Calculated properties

* zincite (ZnO), Ag substitutional on Zn adjacent to the O vacancy: DFT (r2SCAN) transition level above valence band (+2/+1) -0.44 eV, transition level above valence band (+1/-1) 0.68 eV